We ran PET-OMat-S (machine-learned potential) on Hf<sub>3</sub>WO<sub>8</sub> (Cmmm) and found that its unit cell volume (24 atoms) is 303.6 Å³.
We ran HSE on Ga<sub>4</sub>LaBa (P6/mmm) and found that its unit cell volume (6 atoms) is 158.9 Å³.
When Li<sub>4</sub>BaSb<sub>2</sub> (R-3m) is calculated with r²SCAN, the unit-cell volume (hexagonal axes, Z = 3) is 521.3 Å³ and the volume per atom is 24.82 Å³.
When TaMgLiO<sub>4</sub> (P4<sub>1</sub>22) is calculated with r²SCAN, the unit cell volume is 312.5 Å³ and the number of formula units Z is 4.
We ran r²SCAN on SnNbHf (Fmm2) and found that its unit-cell volume is 243.8 Å³ and its number of atoms in the cell is 12.
When FeHoB<sub>4</sub> (Pbam) is calculated with GGA-PBE, the volume of the unit cell is 224.4 Å³ and the number of formula units Z is 4.
We ran DFT-LDA on Heusler InNi<sub>2</sub>U and found that its unit-cell volume (16 atoms) is 253.2 Å³ and its volume per atom is 15.83 Å³.
We ran r²SCAN on pyrargyrite (Ag3SbS3) (R3c) and found that its unit cell volume (hexagonal axes, 42 atoms) is 958.0 Å³.
When Pu<sub>3</sub>PaK<sub>4</sub>Te<sub>8</sub> (R-3m) is calculated with r²SCAN+rVV10, the volume of the unit cell (hexagonal axes, Z = 3) is 1762 Å³ and the volume per atom is 36.71 Å³.
We ran r²SCAN+U+rVV10 on cupric nitrate (Cu(NO<sub>3</sub>)<sub>2</sub>) (P2<sub>1</sub>/c) and found that its cell volume is 200.7 Å³, its number of formula units Z is 2 and its volume per atom is 11.15 Å³.
We ran r²SCAN+rVV10 on Nb<sub>2</sub>SeS<sub>3</sub> (P-3m1) and found that its cell volume is 242.6 Å³, its number of formula units Z is 2 and its volume per atom is 20.22 Å³.
When NiC<sub>2</sub>N<sub>2</sub>SeS (Cm) is calculated with BEEF-vdW, the unit cell volume (Z = 2) is 256.7 Å³.
We ran r²SCAN on SnNiLi (F-43m) and found that its conventional cell volume (Z = 4) is 206.3 Å³.
When Ag<sub>2</sub>BaAs<sub>2</sub> (P4/mmm) is calculated with r²SCAN, the unit cell volume is 119.4 Å³ and the number of atoms in the cell is 5.
We ran SevenNet-l3i5+D3(BJ) (machine-learned potential) on FeAuIBr<sub>3</sub> (P1) (remark: doubtful: it relaxed to a cell whose proportions differ from the given one's by over 8%) and found that its volume of the conventional unit cell (6 atoms) is 177.1 Å³.
When RuCu3 (Cmmm) is calculated with GGA-PBEsol, the cell volume V is 96.02 Å³ and the number of formula units Z is 2.
When Cr<sub>3</sub>Cu<sub>2</sub>La<sub>2</sub>O<sub>10</sub> (I4/mmm) is calculated with PBE+U, the cell volume (34 atoms) is 390.7 Å³.
When Pd2AgSn (Fm-3m) is calculated with r²SCAN, the unit cell volume is 267.4 Å³ and the number of formula units Z is 4.
We ran PBE+D3 on CrB-type scandium monosilicide and found that its volume of the unit cell (Z = 4) is 139.7 Å³.
We ran r²SCAN+rVV10 on Rb<sub>2</sub>SiTe<sub>3</sub> (C2/m) and found that its unit cell volume is 964.6 Å³, its number of atoms in the cell is 24 and its volume per atom is 40.19 Å³.
When MoPoTe<sub>2</sub> (Pmm2) is calculated with r²SCAN+rVV10, the unit-cell volume is 235.4 Å³, the number of atoms in the cell is 8 and the volume per atom is 29.42 Å³.
We ran r²SCAN on Ga<sub>2</sub>SbAs (P-6m2) and found that its volume of the unit cell is 259.2 Å³ and its number of formula units Z is 3.
When LiGa4As3Se2 (I-4m2) is calculated with r²SCAN+rVV10, the volume of the unit cell (20 atoms) is 453.0 Å³ and the volume per atom is 22.65 Å³.
When GaAlNP (Pc) is calculated with GGA-PBE, the volume of the conventional unit cell is 251.2 Å³ and the number of atoms in the cell is 16.
When TiVO4 (P-421m) is calculated with PET-OMat-S (machine-learned potential), the cell volume (Z = 2) is 125.9 Å³.
When SrCu2HfO4 (P2/c) is calculated with r²SCAN, the cell volume V is 246.1 Å³ and the number of atoms in the cell is 16.
When ordered NbAs<sub>0.125</sub>P<sub>0.875</sub> (Cmm2) is calculated with GGA-PBEsol, the volume of the unit cell is 504.1 Å³ and the number of atoms in the cell is 32.
When In2TeSe (R3m) is calculated with r²SCAN+rVV10, the unit-cell volume (hexagonal axes, 12 atoms) is 391.0 Å³ and the volume per atom is 32.58 Å³.
We ran DFT-LDA on In<sub>4</sub>NAsSb<sub>2</sub> (R3m) and found that its unit-cell volume (hexagonal axes, 24 atoms) is 648.6 Å³.
We ran PBE+D3(BJ) on VZrS<sub>3</sub>Se (P3m1) and found that its cell volume V (6 atoms) is 118.7 Å³.
We ran SevenNet-l3i5 (machine-learned potential) on NaAu3SnTe4 (P-43m) and found that its volume of the unit cell is 308.6 Å³, its number of formula units Z is 1 and its volume per atom is 34.29 Å³.
We ran r²SCAN+rVV10 on InScCs<sub>2</sub>F<sub>6</sub> (Fm-3m) and found that its volume of the conventional unit cell is 789.6 Å³, its number of atoms in the cell is 40 and its volume per atom is 19.74 Å³.